{"formula": "(311)-oriented Cr2Ti surface", "sg": "#227", "case": "top layer a half-occupied layer of Cr, then Ti", "xc": "r2SCAN meta-GGA", "surface energy γ [J m-2]": 3.2}
{"formula": "(11-20)-oriented GaRbPH surface", "sg": "#156", "case": "5.9 Å thin film", "xc": "r²SCAN+D3(BJ)", "surface energy γ [J m-2]": 0.5}
{"formula": "(11-23)-oriented WTaLiO6 surface", "sg": "#146", "xc": "r²SCAN+rVV10", "surface energy γ [J m-2]": 1.1}
{"formula": "(33-1)-oriented AlLaBr6 surface", "sg": "#15", "xc": "r2SCAN meta-GGA", "remark": "perhaps lowered by a distortion", "surface energy γ [J m-2]": 0.1}
{"formula": "MgAg4Al2", "sg": "R-3m", "case": "(0001) surface, 6.9 Å film", "xc": "WC", "remark": "doubtful: it includes the strain energy of another functional's geometry", "surface energy γ [J m-2]": 0.8}
{"formula": "Zr3O", "sg": "P63/mcm", "case": "(11-22) surface", "xc": "r2SCAN meta-GGA", "surface energy γ [J m-2]": 1.9}
{"formula": "BaCuScS3", "sg": "Cmcm", "case": "(100) surface, ending in BaCuScS3 over BaCuScS3", "xc": "r2SCAN meta-GGA", "surface energy γ [J m-2]": 0.8}
{"formula": "(110)-oriented GaScN2 surface", "sg": "#33", "xc": "r2SCAN meta-GGA", "surface energy γ [J m-2]": 1.7}
{"formula": "(10-1)-oriented WLiO2 surface", "sg": "#2", "xc": "r2SCAN meta-GGA", "surface energy γ [J m-2]": 2.1}
{"formula": "C2H8Cl2CuN4", "sg": "C2/c", "case": "(100) surface, ending in CuNCl over N", "xc": "r²SCAN+rVV10", "surface energy γ [J m-2]": 0.4}
{"formula": "(100)-oriented AlOsTcNb surface", "sg": "#216", "xc": "r2SCAN meta-GGA", "surface energy γ [J m-2]": 3.0}
{"formula": "(001)-oriented MgS2 surface", "sg": "#205", "case": "6.1 Å thin film", "xc": "LAK", "remark": "doubtful: it includes the strain energy of another functional's geometry", "surface energy γ [J m-2]": 0.4}
{"formula": "(0001)-oriented V4SrBaN8 surface", "sg": "#162", "xc": "r2SCAN meta-GGA", "remark": "may be polar", "surface energy γ [J m-2]": 1.4}
{"formula": "(001)-oriented LiBO2 surface", "sg": "#4", "xc": "r2SCAN meta-GGA", "surface energy γ [J m-2]": 0.2}
{"formula": "SrLaGaTiO6", "sg": "R3", "case": "(01-15) surface, another cut", "xc": "r2SCAN meta-GGA", "surface energy γ [J m-2]": 1.3}
{"formula": "(010)-oriented Zn3MgSeTe3 surface", "sg": "#8", "case": "6.4 Å thin film", "xc": "HISS", "remark": "doubtful: it includes the strain energy of another functional's geometry", "surface energy γ [J m-2]": 0.3}
{"formula": "(130)-oriented Be2RuNi2Tm surface", "sg": "#65", "case": "without spin polarization", "xc": "r2SCAN meta-GGA", "surface energy γ [J m-2]": 2.3}
{"formula": "(13-3)-oriented Zn2MgSe3 surface", "sg": "#9", "xc": "r²SCAN+rVV10", "surface energy γ [J m-2]": 0.6}
{"formula": "(100)-oriented Ag8Ba surface", "sg": "#63", "xc": "DFT (PBEsol)", "surface energy γ [J m-2]": 0.8}
{"formula": "(60-1)-oriented Fe13Ge2 surface", "sg": "#12", "xc": "r2SCAN meta-GGA", "surface energy γ [J m-2]": 2.2}
{"formula": "(101)-oriented ScAsTe surface", "sg": "#62", "xc": "r2SCAN meta-GGA", "surface energy γ [J m-2]": 0.5}
{"formula": "(12-31)-oriented Cu9Mn3La2P7 surface", "sg": "#174", "xc": "r2SCAN meta-GGA", "surface energy γ [J m-2]": 1.0}
{"formula": "(011)-oriented BiPO4 surface", "sg": "#63", "xc": "r2SCAN meta-GGA", "remark": "perhaps lowered by a distortion", "surface energy γ [J m-2]": 0.5}
{"formula": "(131)-oriented ScSi2 surface", "sg": "#65", "xc": "r2SCAN meta-GGA", "surface energy γ [J m-2]": 0.8}